DFT results

| Formula | Symmetry | Functional | Result |
|---|---|---|---|
| AgCo | P-6m2 | DFT (PBE) | cell volume V (2 atoms) 29.26 Å³ |
| MnFe3Al4 | P4/mmm | r2SCAN+rVV10 | unit cell volume (8 atoms) 97.49 Å³ |